DFT results

formula & symmetry & theory & remark & result \\
\hline
NbTiZrN3 & P3m1, no. 156 & HSE12s & - & volume of the unit cell (Z = 1) 62.85 Å³; volume per atom 10.47 Å³ \\
PtFe2Ge & F-43m, no. 216 & r²SCAN & - & volume of the unit cell 214.6 Å³; number of atoms in the cell 16 \\
ZnNaP & P4/nmm, no. 129 & PBE+D3 & - & volume of the unit cell (6 atoms) 109.9 Å³ \\
Ta3Sn3Ga4S20 & P1, no. 1 & r²SCAN & - & volume of the unit cell 719.7 Å³; number of formula units Z 1; volume per atom 23.99 Å³ \\
Co2ZrMg & Fm-3m, no. 225 & MS1 & - & volume of the unit cell (Z = 4) 230.5 Å³ \\
Ir4MnY2As3 & P-4m2, no. 115 & SevenNet-l3i5 (machine-learned potential) & not the ground state; doubtful: it relaxed to a cell whose proportions differ from the given one's by over 8% & volume of the unit cell 178.9 Å³; number of formula units Z 1; volume per atom 17.89 Å³ \\
In5Ir2Hf4 & P2/m, no. 10 & r²SCAN & - & volume of the unit cell 229.4 Å³; number of atoms in the cell 11 \\
CeAgOS & P4/nmm & GGA-PBEsol & - & volume of the unit cell 136.5 Å³; number of formula units Z 2 \\
MnCuSr2O6 & Fm-3m, no. 225 & r²SCAN & - & volume of the unit cell 454.4 Å³; number of atoms in the cell 40 \\
Tl2UF8 & I4/mmm & r²SCAN & - & volume of the unit cell 470.1 Å³; number of atoms in the cell 22 \\
CO2 & Cc & HSE & - & volume of the unit cell 188.9 Å³; number of atoms in the cell 24 \\
ZnRh2Ba2 & R-3m, no. 166 & HSEsol & - & volume of the unit cell (hexagonal axes, Z = 3) 486.9 Å³ \\
CuIrBa & C2/m, no. 12 & PET-OMat-S (machine-learned potential) & - & volume of the unit cell (12 atoms) 302.5 Å³ \\
SnGaCuTe4 & I-4, no. 82 & r²SCAN & - & volume of the unit cell 441.9 Å³; number of formula units Z 2 \\
wakefieldite (VCeO4) & - & GGA-PBEsol & - & volume of the unit cell 337.4 Å³; number of formula units Z 4; volume per atom 14.06 Å³ \\
GePbCSn & P3m1, no. 156 & rev-vdW-DF2 & - & volume of the unit cell 185.0 Å³; number of atoms in the cell 8 \\
Co16MoO4(TeO6)4(TeO3)3 & P1 & r2SCAN+U+rVV10 & - & volume of the unit cell (61 atoms) 745.4 Å³; volume per atom 12.22 Å³ \\
SrCaSn2O6 & Amm2 & r²SCAN & - & volume of the unit cell 254.3 Å³; number of formula units Z 2; volume per atom 12.72 Å³ \\
CoFe5 & P-3m1, no. 164 & MACE-MPA-0 (machine-learned potential) & - & volume of the unit cell 70.86 Å³; number of atoms in the cell 6 \\
NbVSe4 & P2_1/c, no. 14 & r²SCAN & - & volume of the unit cell (12 atoms) 256.0 Å³ \\
MnVInB2 & C2/m & GGA-PBE & doubtful & volume of the unit cell 222.1 Å³; number of formula units Z 4 \\
Sn4Ni & Fmmm, no. 69 & r²SCAN & - & volume of the unit cell (20 atoms) 472.7 Å³ \\
Sc2O2S & P6_3/mmc, no. 194 & PET-OMAD-S (machine-learned potential) & - & volume of the unit cell 132.5 Å³; number of atoms in the cell 10 \\
WTa2 & I4/mmm, no. 139 & r2SCAN+rVV10 & - & volume of the unit cell 102.5 Å³; number of formula units Z 2 \\
D022-Ga3Ti & - & PET-OMAD-S (machine-learned potential) & - & volume of the unit cell (8 atoms) 121.7 Å³ \\
GaAlAs2 & P3m1 & GGA-PBEsol & - & volume of the unit cell 275.9 Å³; number of formula units Z 3 \\
Sr4SeS3 & Pm-3m & OFR2 & - & volume of the unit cell 220.3 Å³; number of formula units Z 1; volume per atom 27.54 Å³ \\
GaSc2Y3N6 & P3m1, no. 156 & PET-OMat-S (machine-learned potential) & - & volume of the unit cell 153.7 Å³; number of formula units Z 1 \\
InWO4 & P-3m1, no. 164 & PET-OMat-S (machine-learned potential) & - & volume of the unit cell (Z = 2) 232.4 Å³ \\
InAgGeSe4 & I-4, no. 82 & r2SCAN+rVV10 & - & volume of the unit cell 363.3 Å³; number of atoms in the cell 14; volume per atom 25.95 Å³ \\
Al5NAs4 & Imm2, no. 44 & r²SCAN & - & volume of the unit cell 395.1 Å³; number of formula units Z 2; volume per atom 19.75 Å³ \\
TaK3Te2Se2 & Pnma, no. 62 & r2SCAN+rVV10 & - & volume of the unit cell (32 atoms) 1135 Å³ \\